Computed values

hexagonal HfB2 was studied in r2SCAN+D3(BJ)+SOC, where its unit cell volume (3 atoms) equals 29.27 Å³.
Within AM05, MgCd3Te2S2 (space group Fmm2, orthorhombic) is found to have a volume of the unit cell of 939.3 Å³, a number of formula units Z of 4 and a volume per atom of 29.35 Å³.
BaIrRhP2 (space group I-4m2, tetragonal) was studied in PET-OMat-S (machine-learned potential), where its volume of the conventional unit cell equals 202.3 Å³, its number of atoms in the cell equals 10 and its volume per atom equals 20.23 Å³.
Within PET-OMat-S (machine-learned potential), Y2Sc2Si2N (space group I4/mmm, tetragonal) is found to have a volume of the conventional unit cell of 277.3 Å³ and a number of formula units Z of 2.
Within PBE, Ni2CN (space group P4/mmm, tetragonal) is found to have a cell volume (Z = 1) of 33.86 Å³.
Rb3AcO3 (space group Imma, orthorhombic) was studied in r2SCAN+rVV10, where its unit cell volume equals 692.2 Å³ and its number of atoms in the cell equals 28.
Within r2SCAN+rVV10, MgAgBi (space group F-43m, cubic) is found to have a unit-cell volume (Z = 4) of 293.0 Å³.
Within r2SCAN, HfNb2O7 (space group Pa-3, cubic) is found to have a cell volume of 777.4 Å³, a number of formula units Z of 4 and a volume per atom of 19.44 Å³.
Within PBEsol, Pd2NiSn (space group P4/mmm, tetragonal) is found to have a unit cell volume (4 atoms) of 58.74 Å³ and a volume per atom of 14.68 Å³.
Within GFN1-xTB (tight binding), AlB3P4 (space group Imm2, orthorhombic) (remark: doubtful: it relaxed to a cell whose proportions differ from the given one's by over 8%) is found to have a volume of the conventional unit cell of 306.8 Å³, a number of atoms in the cell of 16 and a volume per atom of 19.18 Å³.
zinc-blende InP (space group F-43m) was studied in GFN1-xTB (tight binding), where its conventional cell volume (Z = 4) equals 213.3 Å³.
Within optB88-vdW, Cs2SnF6 (space group P-3m1, trigonal) is found to have a cell volume (9 atoms) of 173.2 Å³.